According to r²SCAN, orthorhombic Nb-Ga-Sn compound Nb$_{12}$GaSn$_{3}$ in Pmmm, no. 47 has a computed electronic band gap of 0.00 eV.
At the HSE12 level, trigonal cesium lanthanum lutetium sulfide (Cs$_{2}$LaLuS$_{4}$) in P$\bar{3}$m1, no. 164 shows a computed electronic band gap of 3.45 eV.
According to r2SCAN+rVV10, triclinic C$_{9}$H$_{10}$ClF$_{2}$NPd in P$\bar{1}$, no. 2 has an average partial charge on nitrogen by Bader partitioning of -1.01 e, an average partial charge on hydrogen by Bader partitioning of 0.06 e, an average partial charge on palladium by Bader partitioning of 0.55 e, an average partial charge on carbon by Bader partitioning of 0.20 e, an average partial charge on chlorine by Bader partitioning of -0.54 e and an average partial charge on fluorine by Bader partitioning of -0.69 e.
According to r2SCAN+rVV10 with HSE06 band edges, Si on the Ga site in monoclinic silver zinc gallium telluride (AgZnGaTe$_{3}$) in Cm, no. 8 (at the allowed chemical potentials that minimize its formation energy) has a ΔE$_{f}$(q = +1) with the Fermi energy at the VBM of 0.34 eV, a ΔE$_{f}$(q = 0) with the Fermi energy at the VBM of 1.19 eV and a ΔE$_{f}$(q = -1) with the Fermi energy at the VBM of 2.36 eV.
According to GGA-PBEsol, orthorhombic Ti-Mo-Pt compound TiMo$_{2}$Pt in Ama2, no. 40 has a lowest zone-center optical phonon frequency (negative if imaginary) of 63.12 1/cm.
At the r2SCAN+U level, rhombohedral B7 Co3 I1 O13 in R3c, no. 161 shows a mean Co Bader volume of 10.6 Å^3, a mean B Bader volume of 1.2 Å^3, a mean O Bader volume of 11.6 Å^3 and a mean I Bader volume of 34.6 Å^3.
According to r²SCAN, tetragonal Ta-W-Cu compound Ta$_{2}$WCu in P4/mmm, no. 123 has a distance between the nearest tantalum and copper atoms of 2.74 angstrom and a distance between the nearest tantalum and tungsten atoms of 2.76 angstrom.
According to HSE, a neutral Ca monovacancy in tetragonal calcium rhodium germanide (CaRh$_{2}$Ge$_{2}$) in P4/nmm, no. 129 (calculated in a cell of 30 atoms) has a near-Fermi-level density of states (DOS, window half-width ≈ 0.4 eV) of 0.341 states/eV per atom.
According to r²SCAN, cubic platinum silicide (PtSi$_{2}$) in Fm$\bar{3}$m, no. 225 has a degree of current spin polarization (negative when minority-spin dominated) of 0.00 %, a smallest principal value of the plasma frequency tensor of 5.13 eV, a largest principal value of the plasma frequency tensor of 5.13 eV, a ρ$_{0λ}$ of 16.2 10⁻¹⁶ Ω m², a product of bulk resistivity and mean free path along the most favourable axis of 16.2 10⁻¹⁶ Ω m² and a product of bulk resistivity and mean free path along the least favourable axis of 16.2 10⁻¹⁶ Ω m².
At the r²SCAN level, hexagonal Ba-Al compound BaAl$_{2}$ in P6/mmm, no. 191 shows an optical absorption per unit volume of a small spherical particle in water between 400 and 700 nm of 14 μm²/μm³ and an optical absorption per unit volume of a small spherical particle in water between 700 and 1350 nm of 10 μm²/μm³.
According to GGA-PBEsol, triclinic In1 Li1 Se1 Sn1 Te3 in P1, no. 1 has a bulk elastic modulus of 22 GPa.
According to GGA-PBEsol, orthorhombic cobalt germanide (Co$_{5}$Ge$_{3}$) in Cmmm, no. 65 (+2.4% equibiaxial strain in (010)) has a near-Fermi-level density of states (DOS, window half-width ≈ 0.2 eV) of 0.684 states/eV per atom, a spin polarization around the Fermi energy of -12.36 %, a highest spin moment of any atom of 0.641 Bohr magnetons and an average in-plane stress (tensile positive) of 7.673 GPa.